{"formula": "tetragonal Sc₄PtIn₃", "sg": "P4/mmm", "xc": "r2SCAN", "modulus of rigidity (G) [GPa]": 38.1, "elastic modulus (E) [GPa]": 98.7, "negative ratio of transverse to axial strain": 0.29, "density [g/cm^3]": 7.00, "inverse volume compressibility [GPa]": 80.0, "universal elastic anisotropy index": 1.1}
{"formula": "trigonal NbMo₂SiC₄", "sg": "P3m1", "xc": "SevenNet-l3i5 (machine-learned potential)", "remark": "doubtful: it relaxed to a cell whose proportions differ from the given one's by over 8%", "softest optical mode frequency at q = 0 (negative if unstable) [cm^-1]": 79.29}
{"formula": "orthorhombic Ba₃ZrTi₂O₉", "sg": "Amm2", "case": "at a pressure of 6 GPa", "xc": "evGW0@r2SCAN", "calculated smallest direct gap [eV]": 4.110}
{"formula": "orthorhombic Ba₂IrPdAl₄", "sg": "Amm2", "xc": "r2SCAN", "volume per atom [Å³ per atom]": 24.4}
{"formula": "cubic KBaYWO₆", "sg": "F-43m", "xc": "PBEsol", "average high-frequency dielectric constant": 4.728, "zero-frequency electronic refractive index (directional average)": 2.175, "birefringence (ne − no)": 0.000}
{"formula": "Cd (0001) coating on AlF₃ (01−12)", "xc": "r2SCAN+rVV10 with HSE06 band edges", "ΦBn [eV]": 1.22}
{"formula": "monticellite (CaMgSiO4)", "sg": "Pnma", "xc": "strained cells' stresses (r2SCAN)", "AMSET input longitudinal modulus [GPa]": 191}
{"formula": "trigonal CsCu₃S₂", "sg": "P-3m1", "xc": "r2SCAN+rVV10", "elastic stiffness constant C11 [GPa]": 42.7, "elastic stiffness constant C12 [GPa]": 13.4, "elastic stiffness constant C13 [GPa]": 17.3, "elastic stiffness constant C33 [GPa]": 21.1, "elastic stiffness constant C44 [GPa]": 19.1, "elastic stiffness constant C14 [GPa]": -12.6}
{"formula": "Ga3Sn", "sg": "Cmcm", "xc": "r2SCAN", "L* value": 94, "a*": 1, "CIE 1976 b* coordinate": -2, "colour coordinate C* (CIELAB)": 2}
{"formula": "monoclinic Tl₂HgAuCl₆", "sg": "C2/m", "xc": "r2SCAN+rVV10", "mh at 4° to [001] [mₑ]": 3.4, "hole eff. mass (b direction) [mₑ]": 11, "hole effective mass at 4 degrees from the direction perpendicular to the bc plane [mₑ]": 33}
{"formula": "tetragonal Mg₂TiNbIr₂Zn₂", "sg": "P-4m2", "xc": "PBEsol", "compression modulus [GPa]": 157}
{"formula": "rhombohedral Cs₄EuMg₃F₁₂", "sg": "R-3m", "xc": "r2SCAN", "VB1–VB2 splitting in the spin channel of the VBM [eV]": 0.00}
{"formula": "tetragonal Sc₂CoSn₂", "sg": "I4₁/amd", "xc": "r2SCAN", "modulus of rigidity (G) [GPa]": 51.8, "elastic modulus (E) [GPa]": 130, "negative ratio of transverse to axial strain": 0.26, "density [g/cm^3]": 6.34, "inverse volume compressibility [GPa]": 88.3, "universal elastic anisotropy index": 0.14}
{"formula": "cubic CuSc₅S₈", "sg": "F-43m", "case": "temp. 300 K", "xc": "r2SCAN", "lattice contribution to the thermal conductivity [W/m-K]": 4.2, "lattice thermal conductivity without isotope scattering [W/m-K]": 4.2, "κph with boundary scattering for 100 nm grains [W/m-K]": 2.5, "phonon thermal diffusivity [mm²/s]": 2.4, "volumetric specific heat at constant volume [MJ/(m³ K)]": 1.77, "heat-capacity-weighted mean anharmonic linewidth relative to frequency (%)": 2.0}
{"formula": "tetragonal YNi₂P₂", "sg": "P4/nmm", "xc": "r2SCAN", "modulus of rigidity (G) [GPa]": 71.0, "elastic modulus (E) [GPa]": 185, "negative ratio of transverse to axial strain": 0.30, "density [g/cm^3]": 6.28, "inverse volume compressibility [GPa]": 154, "universal elastic anisotropy index": 0.21}
{"formula": "tetragonal La₂Rh₃PdSn₄", "sg": "P-4m2", "xc": "r2SCAN", "density of states at the Fermi energy [per eV per atom]": 0.66}
{"formula": "monoclinic Se₂S", "sg": "C2", "case": "temp. 300 K", "xc": "r2SCAN+rVV10", "cutoff frequency for 50% of the phonon heat transport [cm^-1]": 43, "cutoff frequency for 90% of the phonon heat transport [cm^-1]": 98}
{"formula": "tetragonal NaBiOTe", "sg": "P4/nmm", "xc": "MVS", "electron effective mass [mₑ]": 0.22}
{"formula": "coloradoite (HgTe)", "case": "(110) biaxial strain, ε = +1.5%", "xc": "Stillinger-Weber (force field)", "E(ε) − E(0) [meV atom⁻¹]": 2.973, "mean in-plane stress σ∥ (positive = tensile) [GPa]": 0.937}
{"formula": "monoclinic PbTeO₄", "sg": "C2/c", "xc": "r2SCAN", "electron mass 17° off the c-axis [mₑ]": 0.98, "me*[010] [mₑ]": 1.0, "effective electron mass at 17° to the a* axis [mₑ]": 3.5}
{"formula": "triclinic C₁₄H₂₆AuF₆N₁₀Ni₂O₄P", "sg": "P-1", "xc": "r2SCAN+rVV10", "elastic stiffness constant C24 [GPa]": 0.7, "elastic stiffness constant C25 [GPa]": 0.0, "elastic stiffness constant C26 [GPa]": 2.0, "elastic stiffness constant C34 [GPa]": -2.8, "elastic stiffness constant C35 [GPa]": -2.2, "elastic stiffness constant C36 [GPa]": 0.9}
{"formula": "monoclinic Rb₂YbP₂O₇", "sg": "C2/c", "xc": "r2SCAN", "E_form [eV atom⁻¹]": -2.69}
{"formula": "PdPt31S32", "sg": "Immm", "xc": "r2SCAN", "density [g/cm^3]": 9.98, "energy above the lowest-energy combination of other phases [meV atom⁻¹]": 0, "E_coh per atom [eV atom⁻¹]": 4.84}
{"formula": "Ba3Sr2Ge2N6", "sg": "C2/m", "xc": "HSE06", "calculated Eg (direct) [eV]": 2.40, "density [g/cm^3]": 5.43, "energy above the lowest-energy combination of other phases [meV atom⁻¹]": 112}
{"formula": "monoclinic CsKVBr₆", "sg": "Cm", "xc": "r2SCAN+U+rVV10", "magnetisation μ0M [T]": 0.041}
{"formula": "monoclinic GaH₂(BH₄)", "sg": "C2/c", "case": "free carriers (electrons)", "xc": "r2SCAN + SOC", "thermoelectric power (TEP) at 900 K with doping of 1e+18 per cubic centimetre [uV/K]": -697, "thermoelectric power (TEP) at 900 K with doping of 1e+19 per cubic centimetre [uV/K]": -499, "thermoelectric power (TEP) at 900 K with doping of 1e+20 per cubic centimetre [uV/K]": -305, "thermoelectric power (TEP) at 900 K with doping of 1e+21 per cubic centimetre [uV/K]": -126}
{"formula": "monoclinic Sr₂Cu₂US₅", "sg": "C2/m", "xc": "r2SCAN", "calculated VBM–CBM gap [eV]": 0.72}
{"formula": "hexagonal MnNiP", "sg": "P-62m", "xc": "r2SCAN", "√⟨u²⟩ per Cartesian component for Mn at 298 K [Å]": 0.076, "√⟨u²⟩ per Cartesian component for Ni at 298 K [Å]": 0.071, "√⟨u²⟩ per Cartesian component for P at 298 K [Å]": 0.068}
{"formula": "F-43m NbFeSb (110) covered by Fd-3m C (110)", "xc": "r2SCAN+rVV10 with HSE06 band edges", "VBO (C − NbFeSb) [eV]": 0.453, "CBO (C − NbFeSb) [eV]": 4.50}
{"formula": "La2AuAlSe5", "sg": "Cmc21", "xc": "r2SCAN+rVV10", "volume per atom [Å³ per atom]": 24.9}
{"formula": "P4₂/mnm ZnF₂ (101) grown on P2₁ Te₂O₅ (001)", "xc": "r2SCAN+rVV10", "interfacial work of separation [J/m²]": 0.975, "d_min (film–substrate) [Å]": 1.97, "interfacial dipole shift [eV]": 0.403}
{"formula": "tetragonal Sc₅Sn₂Sb", "sg": "I4/mcm", "xc": "r2SCAN", "magnetisation μ0M [T]": 0.15, "spin polarization at EF [%]": 62}